Calculations on Li2Ga2GeS6 (space group Fdd2) with r2SCAN yield a K/G of 1.81, a longitudinal sound velocity vL of 4.49 km/s, a S-wave velocity VS of 2.53 km/s, a mean sound velocity vm of 2.81 km/s, a T_Debye of 300 K and a minimum lattice thermal conductivity κ_min of 0.68 W/m·K.
Calculations on the In_As defect in Ca3In2As4 (space group Pnnm) (site 4g at 0.23 0.83 0, in the growth that favours it most) with r2SCAN+rVV10 with HSE06 band edges yield a formation energy E_f of the defect with charge +2 for a Fermi level at the top of the valence band of 2.10 eV, a formation energy E_f of the defect with charge +1 for a Fermi level at the top of the valence band of 1.72 eV, a formation energy E_f of the defect with charge 0 for a Fermi level at the top of the valence band of 1.56 eV, a formation energy E_f of the defect with charge -1 for a Fermi level at the top of the valence band of 2.02 eV and a formation energy E_f of the defect with charge -2 for a Fermi level at the top of the valence band of 3.04 eV.
With a learned potential, we obtain for a-S0.53As0.29Si0.13Ge0.05 a mass density of 2.605 g/cc, an atomic number density of 34.106 atoms/nm³ and a ⟨CN⟩ of 2.657.
With r2SCAN, we obtain for the (010) surface plane of Ag2HgGeS4 (space group Pc) (2 S termination above AgHg) a surface energy per unit area of 0.19 J/m2.
Calculations on La3Zn2Sn2 (space group Immm) with MACE-MPA-0 (machine-learned potential) yield a softest optical mode frequency at q = 0 (negative if unstable) of 38.51 cm-1.
Calculations on LiYSiO4 (space group P21/c) with r2SCAN yield a volume of 11.8 Å³ per atom.
Calculations on KReH2Cl8 (space group P-1) with r2SCAN+rVV10 yield an average Bader volume of K of 22.5 Å^3, an average Bader volume of Re of 12.3 Å^3, an average Bader volume of H of 3.6 Å^3 and an average Bader volume of Cl of 28.8 Å^3.
With r2SCAN, we obtain for interstitial Zr diffusion in wurtzite GaN (q=+2) a migration energy in the (0 0 1) plane of 1.77 eV and an upper bound for the barrier height of long-range 3-D migration of 2.02 eV.